{"formula": "FePd5", "sg": "Cmmm", "case": "(010) surface, ending in 2 Pd over FePd", "xc": "r²SCAN", "specific surface energy [J/m^2]": 1.64}
{"formula": "GaMg2NaTe4(210) surface", "sg": "Pmn21", "xc": "r2SCAN+rVV10", "specific surface energy [J/m^2]": 0.38}
{"formula": "BeCu2I4(101) surface", "sg": "I-42m", "xc": "r2SCAN+rVV10", "specific surface energy [J/m^2]": 0.24}
{"formula": "ScInZnSe3", "sg": "Cmcm", "case": "(110) surface, 7.5 Å film", "xc": "r²SCAN", "specific surface energy [J/m^2]": 0.42}
{"formula": "NpSb(001) surface", "sg": "Fm-3m", "case": "9.2 Å film", "xc": "SevenNet-0 (machine-learned potential)", "specific surface energy [J/m^2]": 0.66}
{"formula": "Sn3Cu2Mn2(001) surface", "sg": "Pnma", "xc": "r²SCAN", "specific surface energy [J/m^2]": 0.78}
{"formula": "Hf3PtN", "sg": "Pnma", "case": "(010) surface", "xc": "r²SCAN", "specific surface energy [J/m^2]": 2.28}
{"formula": "Rh5Ta4(100) surface", "sg": "I4/mmm", "case": "16.8 Å film", "xc": "HSE06", "remark": "doubtful: it includes the strain energy of another functional's geometry", "specific surface energy [J/m^2]": 2.76}
{"formula": "BaFeF4", "sg": "Cmc21", "case": "(041) surface", "xc": "r²SCAN", "remark": "may be polar", "specific surface energy [J/m^2]": 0.50}
{"formula": "SnPdPr(201) surface", "sg": "Pnma", "xc": "r²SCAN", "specific surface energy [J/m^2]": 1.07}
{"formula": "In4PtSr(112) surface", "sg": "Cmcm", "xc": "r2SCAN+rVV10", "specific surface energy [J/m^2]": 0.92}
{"formula": "Sn2HgMgP4(114) surface", "sg": "I-4", "xc": "r2SCAN+rVV10", "specific surface energy [J/m^2]": 0.88}